Q: What does WC give for rhombohedral RbCN in No. 160?
A: The cell volume V (hexagonal axes) is 189.9 Å³, the number of atoms in the cell is 9 and the volume per atom is 21.10 Å³.

Q: What does DFT (PBE) give for orthorhombic Cu2SiP2 in No. 47?
A: The conventional cell volume is 77.51 Å³ and the number of formula units Z is 1.

Task: estimate the DFT (r2SCAN) result for rhombohedral YTi30C31 in No. 148.
Answer: unit cell volume (hexagonal axes, 186 atoms) 1918 Å³

Task: estimate the r2SCAN+rVV10 result for orthorhombic Ga2Si3O7 in No. 36.
Answer: cell volume V 656.6 Å³ and number of formula units Z 4

Task: estimate the DFT (r2SCAN) result for half-Heusler HfNiPb.
Answer: unit cell volume (Z = 4) 232.9 Å³

Task: estimate the WC result for trigonal NaLiHfF6 in No. 149.
Answer: cell volume V 113.6 Å³ and number of formula units Z 1

Q: What does DFT (r2SCAN) give for Li3Mn8Al5 in Pm-3m?
A: The unit cell volume (16 atoms) is 229.6 Å³ and the volume per atom is 14.35 Å³.

Task: estimate the DFT (r2SCAN) result for orthorhombic ZrPt2 in No. 71.
Answer: unit-cell volume 104.9 Å³ and number of formula units Z 2